{"formula": "AuInLaZn", "sg": "#216", "xc": "DFT-r2SCAN", "occupation n_3d per Zn atom": 9.9, "occupied Zn 3d band center relative to the Fermi level [eV]": -7.65, "occupation n_5s per In atom": 1.3, "occupied In 5s band center relative to the Fermi level [eV]": -5.70, "occupation n_5p per In atom": 2.5, "occupied In 5p band center relative to the Fermi level [eV]": -2.59}
{"formula": "AsCaIn₂", "sg": "#38", "xc": "r²SCAN+rVV10", "average interband ε₂ between 800 and 2500 nm": 27}
{"formula": "CoIrSi", "sg": "#129", "xc": "DFT-r2SCAN", "Co magnetic moment [Bohr magnetons]": 1.40, "Ir magnetic moment [Bohr magnetons]": 0.39, "Si magnetic moment [Bohr magnetons]": -0.05}
{"formula": "MoNb₄Sb₄", "sg": "#87", "xc": "DFT-r2SCAN", "incompressibility [GPa]": 93}
{"formula": "NiPdZr₂", "sg": "#26", "xc": "DFT-HSE06", "density of electronic states g(E) within roughly 0.2 eV on either side of the Fermi level [states/eV per atom]": 0.423}
{"formula": "La₅Mg₆Sr", "sg": "#71", "xc": "DFT-r2SCAN", "remark": "metallic, and in good metals electrons carry most of the heat", "Pugh's ratio B/G": 1.62, "v_l [km s⁻¹]": 3.76, "shear wave velocity [km s⁻¹]": 2.19, "Debye sound velocity v_D [km s⁻¹]": 2.43, "θ_D [K]": 227, "minimum lattice thermal conductivity [W/(m·K)]": 0.45}
{"formula": "epsilon-vanadyl phosphate", "sg": "#9", "xc": "DFT-r2SCAN", "static k value": 12.2}
{"formula": "GaPtTa₆", "sg": "#200", "xc": "DFT-r2SCAN", "incompressibility [GPa]": 218}
{"formula": "CrO₂ (chromium dioxide)", "sg": "#62", "experiment": "CrO2 (rutile, P42/mnm): saturation magnetisation = 0.647 T (293 K)", "xc": "DFT-r2SCAN", "largest atom-resolved magnetic moment [Bohr magnetons]": 1.80, "J_s [T]": 0.75, "absolute spin polarisation at the Fermi level [%]": 100, "energy of the lowest non-ferromagnetic order relative to the ferromagnetic state [meV per magnetic atom]": 54}
{"formula": "Ba₂CGe₂Ru₂", "sg": "#12", "xc": "DFT-r2SCAN", "enthalpy of formation [eV atom⁻¹]": -0.48}
{"formula": "AuInNi₄", "sg": "#216", "xc": "DFT-r2SCAN", "volume [Å³/atom]": 13.1}
{"formula": "TlI-type AgCl", "sg": "Cmcm", "experiment": "AgCl (chlorargyrite, Fm-3m): formation enthalpy = -127.1 kJ/mol, or -0.6587 eV/atom (298.15 K)", "xc": "DFT-r2SCAN", "enthalpy of formation [eV atom⁻¹]": -0.61}